Calculated properties

Q: What does r2SCAN+U give for CeSc$_3$(BO$_3$)$_4$ (R32, #155)?
A: The dω_max/dP is 5.3 cm-1/GPa, the mode Grüneisen parameter γ of the highest optical phonon is 0.63, the minimum of −∂ln ω$_i$/∂ln V over modes with ω$_i$ ≥ 50 cm-1 is -1.9 and the modulus of volume elasticity is 154 GPa.

Q: What does r2SCAN give for MgPd$_2$Sn (Fm$\bar{3}$m, #225)?
A: The dω_max/dP is 3.8 cm-1/GPa, the mode Grüneisen parameter γ of the highest optical phonon is 1.98, the minimum of −∂ln ω$_i$/∂ln V over modes with ω$_i$ ≥ 50 cm-1 is 1.98 and the modulus of volume elasticity is 126 GPa.

Q: What does r2SCAN+rVV10 give for ordered Bi$_2$Te$_{1.5}$Se$_{1.5}$ (R3m, #160)?
A: The dω_max/dP is 2.9 cm-1/GPa, the mode Grüneisen parameter γ of the highest optical phonon is 0.50, the minimum of −∂ln ω$_i$/∂ln V over modes with ω$_i$ ≥ 50 cm-1 is 0.2 and the modulus of volume elasticity is 29 GPa.

Q: What does r2SCAN give for CuAlSeS (Cc)?
A: The dω_max/dP is 8.1 cm-1/GPa, the mode Grüneisen parameter γ of the highest optical phonon is 1.50, the minimum of −∂ln ω$_i$/∂ln V over modes with ω$_i$ ≥ 50 cm-1 is -0.5 and the modulus of volume elasticity is 80 GPa.

As measured, S (orthorhombic, Fddd) has a bulk modulus of 7.7 GPa.
Q: What does r2SCAN+rVV10 give for S (P3$_2$21, #154)?
A: The dω_max/dP is 3.1 cm-1/GPa, the mode Grüneisen parameter γ of the highest optical phonon is 0.08, the minimum of −∂ln ω$_i$/∂ln V over modes with ω$_i$ ≥ 50 cm-1 is -0.13 and the modulus of volume elasticity is 13 GPa.

Q: What does r2SCAN give for Al$_2$Si$_2$O$_7$ (C2/c, #15)?
A: The dω_max/dP is 5.5 cm-1/GPa, the mode Grüneisen parameter γ of the highest optical phonon is 0.67, the minimum of −∂ln ω$_i$/∂ln V over modes with ω$_i$ ≥ 50 cm-1 is -0.66 and the modulus of volume elasticity is 138 GPa.

Q: What does r2SCAN+rVV10 give for BaIn$_2$Te$_2$Se$_2$ (Cccm, #66)?
A: The dω_max/dP is 5.1 cm-1/GPa, the mode Grüneisen parameter γ of the highest optical phonon is 0.60, the minimum of −∂ln ω$_i$/∂ln V over modes with ω$_i$ ≥ 50 cm-1 is -0.5 and the modulus of volume elasticity is 27 GPa.

Q: What does r2SCAN+U give for LiNbO3-type FeScO$_3$ (R3c, #161)?
A: The dω_max/dP is 4.3 cm-1/GPa, the mode Grüneisen parameter γ of the highest optical phonon is 1.29, the minimum of −∂ln ω$_i$/∂ln V over modes with ω$_i$ ≥ 50 cm-1 is 0.76 and the modulus of volume elasticity is 193 GPa.

Q: What does r2SCAN give for HfCoGa (P$\bar{6}$2m, #189)?
A: The dω_max/dP is 3.0 cm-1/GPa, the mode Grüneisen parameter γ of the highest optical phonon is 1.89, the minimum of −∂ln ω$_i$/∂ln V over modes with ω$_i$ ≥ 50 cm-1 is 1.3 and the modulus of volume elasticity is 154 GPa.

Measurements on Dy2O3 (Ia-3) find a bulk modulus of 150 GPa (293 K).
Task: estimate the r2SCAN result for monoclinic Dy$_2$O$_3$.
Answer: dω_max/dP 4.8 cm-1/GPa, mode Grüneisen parameter γ of the highest optical phonon 1.20, minimum of −∂ln ω$_i$/∂ln V over modes with ω$_i$ ≥ 50 cm-1 -2.2 and modulus of volume elasticity 158 GPa

Task: estimate the r2SCAN result for Ta$_3$Al$_3$C (Fd$\bar{3}$m, #227).
Answer: dω_max/dP 4.6 cm-1/GPa, mode Grüneisen parameter γ of the highest optical phonon 1.45, minimum of −∂ln ω$_i$/∂ln V over modes with ω$_i$ ≥ 50 cm-1 1.22 and modulus of volume elasticity 203 GPa

Task: estimate the r2SCAN result for Ni2TaGa (Fm-3m).
Answer: dω_max/dP 2.1 cm-1/GPa, mode Grüneisen parameter γ of the highest optical phonon 2.29, minimum of −∂ln ω$_i$/∂ln V over modes with ω$_i$ ≥ 50 cm-1 2.22 and modulus of volume elasticity 214 GPa

Q: What does r2SCAN give for 6H-BaRuO3 (P63/mmc)?
A: The dω_max/dP is 9.7 cm-1/GPa, the mode Grüneisen parameter γ of the highest optical phonon is 2.24 and the modulus of volume elasticity is 147 GPa.

Task: estimate the r2SCAN result for ordered Ga$_{0.75}$Al$_{0.25}$P (P$\bar{4}$3m, #215).
Answer: dω_max/dP 6.7 cm-1/GPa, mode Grüneisen parameter γ of the highest optical phonon 1.36, minimum of −∂ln ω$_i$/∂ln V over modes with ω$_i$ ≥ 50 cm-1 -0.9 and modulus of volume elasticity 88 GPa